DFT-r2SCAN predicts that NiFe (C2/m) has a colour CIELAB (L*) of 82, a colour CIELAB (a*) of 0.00, a colour CIELAB (b*) of 2 and a colour CIELAB (C*) of 2. DFT-r2SCAN predicts that Al₂Ir₂NiMnV₂ (P4̄m2) has a colour CIELAB (L*) of 76, a colour CIELAB (a*) of 0.00, a colour CIELAB (b*) of 0.00 and a colour CIELAB (C*) of 0.00. DFT-r2SCAN gives SnIn₅La₆ (Cmmm) a colour CIELAB (L*) of 81, a colour CIELAB (a*) of 0.00, a colour CIELAB (b*) of 2 and a colour CIELAB (C*) of 2. DFT-r2SCAN predicts that Sn₄Au₂Pd₂Sr₃ (Immm) has a colour CIELAB (L*) of 75, a colour CIELAB (a*) of -1, a colour CIELAB (b*) of 8 and a colour CIELAB (C*) of 8. DFT-r2SCAN gives Y2Ni3Ga6 (P-62m) a colour CIELAB (L*) of 73, a colour CIELAB (a*) of 11, a colour CIELAB (b*) of 0.00 and a colour CIELAB (C*) of 11. DFT-r2SCAN predicts that Sn₂RhSr (Cmcm) has a colour CIELAB (L*) of 69, a colour CIELAB (a*) of 1, a colour CIELAB (b*) of -1 and a colour CIELAB (C*) of 1. DFT-r2SCAN gives AlW (Fd3̄m) a colour CIELAB (L*) of 80, a colour CIELAB (a*) of 3, a colour CIELAB (b*) of 12 and a colour CIELAB (C*) of 13. r2SCAN+rVV10 predicts that Bi₃SnY₈Te₄ (R3̄m) has a colour CIELAB (L*) of 66, a colour CIELAB (a*) of -2, a colour CIELAB (b*) of 0.00 and a colour CIELAB (C*) of 2.